Computed values

formula  symmetry  method  result
Ag2 Au3 Mg2  C2/m, monoclinic  r²SCAN  energy above hull 52 meV/atom; cohesive energy 3.11 eV/atom; states at Fermi level 0.24 per eV per atom; unenhanced Sommerfeld coefficient 3.92 mJ/(mol K²); density 11.61 g/cm³; formation energy with spin-orbit coupling -0.335 eV/atom
LaYMg14  P-6m2  r²SCAN  energy above hull 99 meV/atom; cohesive energy 1.98 eV/atom; states at Fermi level 0.63 per eV per atom; unenhanced Sommerfeld coefficient 23.8 mJ/(mol K²); density 2.37 g/cm³
Ca2LaIr  Cmcm  r2SCAN+rVV10  energy above hull 7 meV/atom; cohesive energy 4.46 eV/atom; states at Fermi level 0.46 per eV per atom; unenhanced Sommerfeld coefficient 4.32 mJ/(mol K²); density 5.50 g/cm³; formation energy with spin-orbit coupling -0.374 eV/atom
Ni1 Si3  P2_1/m, monoclinic  r²SCAN  energy above hull 127 meV/atom; cohesive energy 4.80 eV/atom; states at Fermi level 0.28 per eV per atom; unenhanced Sommerfeld coefficient 2.64 mJ/(mol K²); density 4.24 g/cm³
Mg4Ag2Zn3  P-3m1  r²SCAN  energy above hull 74 meV/atom; cohesive energy 1.99 eV/atom; states at Fermi level 0.25 per eV per atom; unenhanced Sommerfeld coefficient 5.22 mJ/(mol K²); density 5.41 g/cm³
Bi2 Cu2 O4 S2 Y1  I4/mmm, tetragonal  r2SCAN+rVV10  energy above hull 0.0 meV/atom; cohesive energy 4.80 eV/atom; states at Fermi level 0.25 per eV per atom; unenhanced Sommerfeld coefficient 6.6 mJ/(mol K²); density 7.32 g/cm³; formation energy with spin-orbit coupling -1.523 eV/atom
Ag2 Au1 Ga1 Y4  R-3m, rhombohedral  r²SCAN  energy above hull 21 meV/atom; cohesive energy 4.13 eV/atom; states at Fermi level 0.64 per eV per atom; unenhanced Sommerfeld coefficient 12.08 mJ/(mol K²); density 7.44 g/cm³; formation energy with spin-orbit coupling -0.581 eV/atom
Ca1 Pd1 Ru1 Si2  I-4m2, tetragonal  r²SCAN  energy above hull 0.0 meV/atom; cohesive energy 5.18 eV/atom; states at Fermi level 0.30 per eV per atom; unenhanced Sommerfeld coefficient 3.60 mJ/(mol K²); density 5.97 g/cm³
Gd1 H3 Ir1  Cmcm, orthorhombic  r²SCAN  energy above hull 0.0 meV/atom; cohesive energy 4.31 eV/atom; states at Fermi level 0.08 per eV per atom; unenhanced Sommerfeld coefficient 0.95 mJ/(mol K²); density 11.26 g/cm³; formation energy with spin-orbit coupling -0.677 eV/atom
Cu3 Mn1 Ni12  P4/mmm, tetragonal  r²SCAN  energy above hull 42 meV/atom; cohesive energy 4.43 eV/atom; states at Fermi level 0.76 per eV per atom; unenhanced Sommerfeld coefficient 28.8 mJ/(mol K²); density 9.12 g/cm³
Ag2 Ba1 Sb2  P4/nmm, tetragonal  r2SCAN+rVV10  energy above hull 6 meV/atom; cohesive energy 3.41 eV/atom; states at Fermi level 0.33 per eV per atom; unenhanced Sommerfeld coefficient 3.85 mJ/(mol K²); density 7.39 g/cm³; formation energy with spin-orbit coupling -0.578 eV/atom
La2RhAu3Zn4  P-4m2  r²SCAN  energy above hull 50 meV/atom; cohesive energy 3.55 eV/atom; states at Fermi level 0.53 per eV per atom; unenhanced Sommerfeld coefficient 12.4 mJ/(mol K²); density 10.24 g/cm³; formation energy with spin-orbit coupling -0.622 eV/atom
Ba1 Ca1 In2 Mg2  P-3m1, trigonal  r²SCAN  energy above hull 9 meV/atom; cohesive energy 2.48 eV/atom; states at Fermi level 0.48 per eV per atom; unenhanced Sommerfeld coefficient 6.78 mJ/(mol K²); density 4.03 g/cm³
Zr2NiPdCu2Ga2  P-4m2  r²SCAN  energy above hull 70 meV/atom; cohesive energy 4.70 eV/atom; states at Fermi level 0.34 per eV per atom; unenhanced Sommerfeld coefficient 6.40 mJ/(mol K²); density 8.50 g/cm³
Ca3 Mg3 Sr2  Immm, orthorhombic  r²SCAN  energy above hull 85 meV/atom; cohesive energy 1.86 eV/atom; states at Fermi level 0.73 per eV per atom; unenhanced Sommerfeld coefficient 13.84 mJ/(mol K²); density 2.06 g/cm³
Zr5GaSn3  P63/mcm  r²SCAN  energy above hull 0.0 meV/atom; cohesive energy 5.29 eV/atom; states at Fermi level 0.62 per eV per atom; unenhanced Sommerfeld coefficient 13.23 mJ/(mol K²); density 7.59 g/cm³; formation energy with spin-orbit coupling -0.727 eV/atom